When Zn2Na2AsP (P-4m2) is calculated with PBEsol, the formation energy is -0.23 eV/atom.